Simulation summary

r2SCAN+rVV10 shifted to the HSE06 gap gives Rb6US6 (R-3, no. 148) a computed excess of the optical onset over the energy gap of 0.37 eV, a direct optical absorption onset E<sub>onset</sub> at 10 μm⁻¹ of 2.82 eV, an α<sub>direct</sub> at λ = 589 nm of 0.00 per μm and an ideal solar cell efficiency for a 0.5 μm thick absorber with direct absorption only of 6.9 %.
the study of doping limits (r2SCAN, against HSE06's band edges) predicts that Si6P2S9 (P-43m) has a p-type pinning level E<sub>pin</sub> − E<sub>VBM</sub> of 0.59 eV and an n-type Fermi-level limit below E<sub>C</sub> of -0.07 eV.
r2SCAN+rVV10 gives cubic KZnF<sub>3</sub>(100) deposited on tetragonal La<sub>2</sub>O<sub>2</sub>Te(102) a separation work of 1.24 J/m^2, a minimum distance across the interface d<sub>min</sub> of 1.98 Å and a dipole potential step across the interface of 0.917 eV.
r2SCAN predicts that Hf<sub>3</sub>Rh<sub>2</sub>In<sub>3</sub> intermetallic (No. 189) has a phonon energy at which the cumulative resistivity at 77 K reaches 50% of its total of 12 meV.
r2SCAN+rVV10 with HSE06 band edges gives interstitial Na in CsNaTe (P4/nmm) a transition level ε(+1/0) measured from the VBM of 2.84 eV and a transition level ε(+1/0) measured down from the CBM of 0.06 eV.
r2SCAN gives Li<sub>2</sub>BaPaF<sub>8</sub> (lithium barium protactinium fluoride) (No. 82) a hull distance of 24 meV atom⁻¹, a crystal binding energy relative to isolated atoms of 5.39 eV atom⁻¹, a ρ<sub>calc</sub> of 5.18 g/cm3 and a formation energy with SOC of -3.835 eV atom⁻¹.
HSE06 predicts that PtTeO (No. 123) has a density of states N(E) averaged over approximately E<sub>F</sub> ± 0.4 eV of 0.356 states/eV per atom.
r2SCAN gives RaLuAgS3 (C2/m) a conduction-band density-of-states effective mass of 0.51 m_e, a conduction band effective density of states N<sub>c</sub> at 300 K of 9.2e+18 cm^-3, a ΔE to next CB of 0.43 eV, a valence-band hole effective mass of 0.76 m_e, a valence-band density-of-states effective mass of 1.2 m_e and an effective valence band density of states (300 K) of 3.4e+19 cm^-3.
HSE06 gives LiCuGa2Se2S2 (C2) (-1.2% biaxial strain in the (010) plane) (remark: without LO-TO splitting) a maximum zone-center phonon frequency (no LO-TO splitting) of 399 cm⁻¹.
mBJ predicts that a nickel substitutional on magnesium in Mg<sub>2</sub>GeO<sub>4</sub> (No. 141) (1-in-8 replacement) has a computed maximum bandgap in the neighbourhood of the Fermi energy of 4.138 eV and a computed energy separation between the highest filled and lowest empty states of 4.138 eV. Experiment gives Mg2GeO4 (spinel, Fd-3m) an optical gap of 5.1 eV (film, spectroscopic ellipsometry).
r2SCAN+rVV10 shifted to the HSE06 gap predicts that Cs3AgO2 (Pnnm) has a direct optical absorption onset E<sub>onset</sub> at 1 μm⁻¹ of 3.04 eV, a computed excess of the optical onset over the energy gap of 0.18 eV, a direct optical absorption onset E<sub>onset</sub> at 10 μm⁻¹ of 4.14 eV, an α<sub>direct</sub> at λ = 589 nm of 0.00 per μm and an ideal solar cell efficiency for a 0.5 μm thick absorber with direct absorption only of 4.3 %.
r2SCAN with HSE06 band edges predicts that Hf2Si on Ge(001) has an n-type barrier height of 0.38 eV and a p-type barrier height of 0.27 eV.